Calculated properties

CdSiO3 (R-3, No. 148) was studied in r2SCAN-L, where its conventional cell volume (hexagonal axes, 30 atoms) equals 314.7 Å³ and its volume per atom equals 10.49 Å³. Within r2SCAN+rVV10, Li2Ba2SbAs (P-6m2, No. 187) is found to have a conventional cell volume of 175.7 Å³ and a number of formula units Z of 1. Within HISS, Ba2FeO3 (Immm, No. 71) is found to have a conventional cell volume (Z = 2) of 208.3 Å³. Within r2SCAN+U, Ni6OF11 (P1, No. 1) is found to have a conventional cell volume (18 atoms) of 199.3 Å³. CoSn2 (I4/mcm, No. 140) was studied in optB88-vdW, where its conventional cell volume equals 228.8 Å³, its number of atoms in the cell equals 12 and its volume per atom equals 19.07 Å³. Mn2CuCoGe2 (P-6m2, No. 187) was studied in PET-OMat-S (machine-learned potential), where its conventional cell volume equals 76.77 Å³ and its number of atoms in the cell equals 6. Lu4Os3Ga5 (Amm2, No. 38) was studied in DFT-PBE, where its conventional cell volume (Z = 2) equals 429.1 Å³. Within DFT-PBEsol, Zr2PtPdAlGa (Amm2, No. 38) is found to have a conventional cell volume of 200.8 Å³ and a number of formula units Z of 2.